With r2SCAN, we obtain for CaAgTlIn (No. 11) a volume of the unit cell of 199.7 Å³ and a number of atoms in the cell of 8.
Calculations on MgHf$_2$Ni$_4$Al (No. 164) with r2SCAN+rVV10 yield a volume of the unit cell (8 atoms) of 115.7 Å³.
With PBEsol, we obtain for Ta2Co3NiSi6 (R3m) a volume of the unit cell (hexagonal axes) of 493.9 Å³, a number of formula units Z of 3 and a volume per atom of 13.72 Å³.
With r2SCAN, we obtain for RbCs$_5$P$_2$ (No. 156) a volume of the unit cell of 363.2 Å³ and a number of formula units Z of 1.
Calculations on cubic SrSnO3 (Pm-3m) with PET-MAD-S 1.6 (machine-learned potential) yield a volume of the unit cell of 66.99 Å³ and a number of formula units Z of 1.
Calculations on CdPbSe$_2$ (No. 115) with MS2 yield a volume of the unit cell (Z = 1) of 135.3 Å³ and a volume per atom of 33.81 Å³.
Calculations on BaLiSeF (No. 129) with PET-MAD-S 1.6 (machine-learned potential) yield a volume of the unit cell of 173.1 Å³, a number of atoms in the cell of 8 and a volume per atom of 21.64 Å³.
Calculations on PtAu$_3$Ga$_2$ (No. 36) with r2SCAN yield a volume of the unit cell (Z = 4) of 406.3 Å³.
Calculations on GaIn3Sb3As (Pmm2) with LAK yield a volume of the unit cell of 271.2 Å³ and a number of formula units Z of 1.
With PBEsol, we obtain for Ba4Nb2O9 (P63/m) a volume of the unit cell (30 atoms) of 524.1 Å³.
Calculations on FeCoNi$_2$B$_2$ (No. 42) with PET-OMat-S (machine-learned potential) yield a volume of the unit cell (24 atoms) of 210.0 Å³.
Calculations on Y$_6$InC$_2$Pb (No. 123) with PET-OMAD-S (machine-learned potential) yield a volume of the unit cell of 229.9 Å³, a number of formula units Z of 1 and a volume per atom of 22.99 Å³.
Calculations on HfSe (No. 109) with r2SCAN+rVV10 yield a volume of the unit cell of 153.3 Å³, a number of formula units Z of 4 and a volume per atom of 19.16 Å³.
With HSE12s, we obtain for Ta$_2$W$_3$Mo$_2$ (No. 166) a volume of the unit cell (hexagonal axes, Z = 3) of 339.0 Å³ and a volume per atom of 16.14 Å³.
Calculations on Ta$_2$PtSiGe (No. 87) with HSE06 yield a volume of the unit cell of 617.6 Å³, a number of formula units Z of 8 and a volume per atom of 15.44 Å³.
Calculations on AgAl$_3$As$_2$Te$_2$ (No. 115) with PBEsol yield a volume of the unit cell of 210.1 Å³ and a number of atoms in the cell of 8.
Calculations on BaMg$_2$Zn$_3$ (No. 63) with r2SCAN yield a volume of the unit cell (24 atoms) of 569.5 Å³ and a volume per atom of 23.73 Å³.
With HSE06, we obtain for RbAg7Ta4Nb4O24 (I4mm) a volume of the unit cell (80 atoms) of 1004 Å³ and a volume per atom of 12.55 Å³.
With r2SCAN, we obtain for BaEu2V2O8 (R-3m) a volume of the unit cell (hexagonal axes, Z = 3) of 553.0 Å³ and a volume per atom of 14.18 Å³.
Calculations on La$_3$Fe$_2$B$_2$N$_3$ (No. 139) with PBEsol yield a volume of the unit cell of 275.5 Å³ and a number of formula units Z of 2.
With r2SCAN, we obtain for La$_4$Al$_5$Si$_3$H$_4$ (No. 1) a volume of the unit cell of 286.2 Å³, a number of atoms in the cell of 16 and a volume per atom of 17.89 Å³.
With PBEsol, we obtain for B2 cobalt monosilicide a volume of the unit cell of 20.87 Å³, a number of formula units Z of 1 and a volume per atom of 10.43 Å³.
Calculations on GaAlNAs (No. 160) with PBE yield a volume of the unit cell (hexagonal axes) of 199.0 Å³ and a number of formula units Z of 3.
With BEEF-vdW, we obtain for Pb2OPo (P4/nmm) a volume of the unit cell (8 atoms) of 235.9 Å³.
With r2SCAN+rVV10, we obtain for Sr$_2$La$_2$Se$_5$ (No. 164) a volume of the unit cell of 286.6 Å³ and a number of atoms in the cell of 9.
With EAM (force field), we obtain for Fe5Co3Pt2 (R-3m) a volume of the unit cell (hexagonal axes, Z = 3) of 348.1 Å³ and a volume per atom of 11.60 Å³.
With r2SCAN, we obtain for HfZr$_2$Zn (No. 63) a volume of the unit cell (16 atoms) of 333.6 Å³.
Calculations on Cu$_2$AlBS$_4$ (No. 82) with r2SCAN+rVV10 yield a volume of the unit cell (Z = 2) of 256.1 Å³.
Calculations on Na$_4$LiPa$_3$Se$_8$ (No. 166) with r2SCAN+rVV10 yield a volume of the unit cell (hexagonal axes, Z = 3) of 1218 Å³.
Calculations on Al$_4$PN$_3$ (No. 215) with PBE yield a volume of the unit cell (8 atoms) of 102.9 Å³.
With PET-OMat-S (machine-learned potential), we obtain for TiVCN (No. 156) a volume of the unit cell (4 atoms) of 38.12 Å³.
Calculations on In (I4/mmm) with PBE yield a volume of the unit cell of 54.39 Å³ and a number of atoms in the cell of 2.